DFT results

* Pd2B (Pnma): r²SCAN unit cell volume 151.4 Å³, number of formula units Z 4
* TiGaBr6 (R-3): HSE unit cell volume (hexagonal axes) 660.3 Å³, number of atoms in the cell 24, volume per atom 27.51 Å³